Simulation summary

## tetragonal Ca2Cu4AgGa3 [No. 115]
r²SCAN results
Drude plasma energy ħΩ_p: 5.81 eV
√⟨v_F²⟩: 7.38 ×10⁵ m/s
bulk resistivity × electron mean free path: 11.3 ×10⁻¹⁶ Ω m²
ω_p,min: 4.85 eV
maximum plasma energy ħω_p: 6.24 eV
figure of merit ρλ along the optimal transport axis: 9.55 ×10⁻¹⁶ Ω m²

## tetragonal Zn2InGa9 [No. 141]
r²SCAN results
Drude plasma energy ħΩ_p: 5.69 eV
√⟨v_F²⟩: 8.48 ×10⁵ m/s
bulk resistivity × electron mean free path: 13.9 ×10⁻¹⁶ Ω m²
ω_p,min: 5.50 eV
maximum plasma energy ħω_p: 6.05 eV
figure of merit ρλ along the optimal transport axis: 12.7 ×10⁻¹⁶ Ω m²

## tetragonal Hf3Mo2Ag [No. 123]
r²SCAN results
Drude plasma energy ħΩ_p: 4.49 eV
√⟨v_F²⟩: 4.18 ×10⁵ m/s
bulk resistivity × electron mean free path: 11.0 ×10⁻¹⁶ Ω m²
ω_p,min: 3.68 eV
maximum plasma energy ħω_p: 4.85 eV
figure of merit ρλ along the optimal transport axis: 9.37 ×10⁻¹⁶ Ω m²

## ScNiSn [Pnma]
r²SCAN results
Drude plasma energy ħΩ_p: 3.57 eV
√⟨v_F²⟩: 4.49 ×10⁵ m/s
bulk resistivity × electron mean free path: 18.1 ×10⁻¹⁶ Ω m²
ω_p,min: 3.04 eV
maximum plasma energy ħω_p: 4.15 eV
figure of merit ρλ along the optimal transport axis: 13.2 ×10⁻¹⁶ Ω m²